Computed values

Calculations on Fe₅Pt₂PdNi₂ (space group P4/mmm) with PBEsol+DMFT yield a largest local d moment surviving at long times in the paramagnet of 2.528 μB and a max. instantaneous d moment of 2.757 μB.